Calculated properties

We ran r2SCAN+rVV10 on Ba₈AgBi₅ (space group I4̄) and found that its 5p-projected electron count per Ba site in the occupied bands is 6.0, its barium 5p band centre (filled states only, valence band top at zero) is -13.57 eV, its 4d-projected electron count per Ag site in the occupied bands is 10, its silver 4d band centre (filled states only, valence band top at zero) is -4.37 eV, its 6s-projected electron count per Bi site in the occupied bands is 1.8 and its bismuth 6s band centre (filled states only, valence band top at zero) is -9.36 eV.
We ran r2SCAN meta-GGA on SrIn6Sn5 (space group Immm) and found that its 5p-projected electron count per Sn site in the occupied bands is 2.4 and its DOS-weighted average of E − E_F over occupied Sn 5p states is -3.05 eV.
We ran r2SCAN meta-GGA on Er₄Rh₇Ge₆ (space group Im3̄m) and found that its 5d-projected electron count per Er site in the occupied bands is 2.1, its DOS-weighted average of E − E_F over occupied Er 5d states is -3.16 eV, its 4d-projected electron count per Rh site in the occupied bands is 8.3, its DOS-weighted average of E − E_F over occupied Rh 4d states is -2.72 eV, its 4s-projected electron count per Ge site in the occupied bands is 1.3 and its DOS-weighted average of E − E_F over occupied Ge 4s states is -9.15 eV.
When Cs₃K₂AgBi₂ (space group R3̄m) is calculated with r2SCAN+rVV10, the 6s-projected electron count per Bi site in the occupied bands is 1.8, the bismuth 6s band centre (filled states only, valence band top at zero) is -9.36 eV, the 6p-projected electron count per Bi site in the occupied bands is 4.6 and the bismuth 6p band centre (filled states only, valence band top at zero) is -0.62 eV.
We ran r2SCAN+rVV10 on TaMo₂Te₆ (space group C2/m) and found that its 5p-projected electron count per Te site in the occupied bands is 4.1 and its DOS-weighted average of E − E_F over occupied Te 5p states is -3.39 eV.
When BaTiOF4 (space group Pbcm) is calculated with r2SCAN meta-GGA, the 5p-projected electron count per Ba site in the occupied bands is 6.0, the barium 5p band centre (filled states only, valence band top at zero) is -9.39 eV, the 3d-projected electron count per Ti site in the occupied bands is 1.8, the titanium 3d band centre (filled states only, valence band top at zero) is -3.14 eV, the 2p-projected electron count per O site in the occupied bands is 4.9 and the oxygen 2p band centre (filled states only, valence band top at zero) is -1.52 eV.
When UNiB₄ (space group I4/mmm) is calculated with r2SCAN meta-GGA, the 6d-projected electron count per U site in the occupied bands is 2.6, the DOS-weighted average of E − E_F over occupied U 6d states is -4.20 eV, the 5f-projected electron count per U site in the occupied bands is 2.8, the DOS-weighted average of E − E_F over occupied U 5f states is -0.88 eV, the 3d-projected electron count per Ni site in the occupied bands is 8.6 and the DOS-weighted average of E − E_F over occupied Ni 3d states is -2.65 eV.
When K₂CeUN₄ (space group P2/m) is calculated with r2SCAN meta-GGA, the 6d-projected electron count per U site in the occupied bands is 2.0, the uranium 6d band centre (filled states only, valence band top at zero) is -2.52 eV, the 5f-projected electron count per U site in the occupied bands is 2.6, the uranium 5f band centre (filled states only, valence band top at zero) is -1.30 eV, the 2p-projected electron count per N site in the occupied bands is 3.9 and the nitrogen 2p band centre (filled states only, valence band top at zero) is -1.73 eV.
When Y₂CuZn₃Al₄ (space group P4̄m2) is calculated with r2SCAN meta-GGA, the 3p-projected electron count per Al site in the occupied bands is 2.8 and the DOS-weighted average of E − E_F over occupied Al 3p states is -3.02 eV.
We ran r2SCAN meta-GGA on CoIr2Te6 (space group C2/m) and found that its 3d-projected electron count per Co site in the occupied bands is 7.9, its DOS-weighted average of E − E_F over occupied Co 3d states is -2.06 eV, its 5d-projected electron count per Ir site in the occupied bands is 8.0, its DOS-weighted average of E − E_F over occupied Ir 5d states is -3.15 eV, its 5s-projected electron count per Te site in the occupied bands is 1.8 and its DOS-weighted average of E − E_F over occupied Te 5s states is -12.05 eV.
When Ba₃NpF₁₀ (space group Cmcm) is calculated with r2SCAN+U, the 5p-projected electron count per Ba site in the occupied bands is 5.9, the barium 5p band centre (filled states only, valence band top at zero) is -10.41 eV, the 6d-projected electron count per Np site in the occupied bands is 1.2, the neptunium 6d band centre (filled states only, valence band top at zero) is -4.36 eV, the 5f-projected electron count per Np site in the occupied bands is 3.6 and the neptunium 5f band centre (filled states only, valence band top at zero) is -0.77 eV.
When PtCr₂O₆ (space group Pnnm) is calculated with r2SCAN+U, the 5d-projected electron count per Pt site in the occupied bands is 7.5, the DOS-weighted average of E − E_F over occupied Pt 5d states is -4.40 eV, the 3d-projected electron count per Cr site in the occupied bands is 3.9, the DOS-weighted average of E − E_F over occupied Cr 3d states is -3.30 eV, the 2p-projected electron count per O site in the occupied bands is 4.8 and the DOS-weighted average of E − E_F over occupied O 2p states is -4.00 eV.
When Ba3Zn5 (space group P63/mmc) is calculated with r2SCAN meta-GGA, the 5p-projected electron count per Ba site in the occupied bands is 6.0, the DOS-weighted average of E − E_F over occupied Ba 5p states is -14.28 eV, the 3d-projected electron count per Zn site in the occupied bands is 10 and the DOS-weighted average of E − E_F over occupied Zn 3d states is -7.21 eV.
When C₈H₁₈Cl₂N₆O₄Pt (space group P1̄) is calculated with r2SCAN+rVV10, the 5d-projected electron count per Pt site in the occupied bands is 8.5, the platinum 5d band centre (filled states only, valence band top at zero) is -1.61 eV, the 2p-projected electron count per C site in the occupied bands is 2.4, the carbon 2p band centre (filled states only, valence band top at zero) is -6.39 eV, the 2p-projected electron count per O site in the occupied bands is 4.8 and the oxygen 2p band centre (filled states only, valence band top at zero) is -4.15 eV.
We ran r2SCAN+rVV10 on C₁₀H₁₁Br₃N₄NiO (space group P1̄) and found that its 3d-projected electron count per Ni site in the occupied bands is 8.3, its nickel 3d band centre (filled states only, valence band top at zero) is -1.71 eV, its 2p-projected electron count per C site in the occupied bands is 2.6, its carbon 2p band centre (filled states only, valence band top at zero) is -5.83 eV, its 2p-projected electron count per O site in the occupied bands is 5.0 and its oxygen 2p band centre (filled states only, valence band top at zero) is -5.35 eV.
We ran r2SCAN+rVV10 on BaAg2ThI8 (space group P-1) and found that its 4d-projected electron count per Ag site in the occupied bands is 9.9, its silver 4d band centre (filled states only, valence band top at zero) is -2.74 eV, its 5p-projected electron count per Ba site in the occupied bands is 6.0, its barium 5p band centre (filled states only, valence band top at zero) is -12.96 eV, its 6d-projected electron count per Th site in the occupied bands is 2.3 and its 5f-projected electron count per Th site in the occupied bands is 0.6.